First-principles data

molybdenum containing dissolved platinum at 500 kelvin; DFT-r2SCAN; free energy of grain boundary segregation -1.394 eV; lowest site segregation energy ΔE_seg -1.847 eV; solute misfit volume -0.384 Å³
Mg in Al at 650 K; DFT-r2SCAN; free energy of grain boundary segregation -0.316 eV; lowest site segregation energy ΔE_seg -0.421 eV; solute misfit volume 5.55 Å³
copper containing dissolved tellurium at 450 kelvin; DFT-r2SCAN; free energy of grain boundary segregation -1.01 eV; lowest site segregation energy ΔE_seg -1.24 eV; solute misfit volume 13.4 Å³
silver containing dissolved strontium at 750 kelvin; DFT-r2SCAN; free energy of grain boundary segregation -0.830 eV; lowest site segregation energy ΔE_seg -1.09 eV; solute misfit volume 18.2 Å³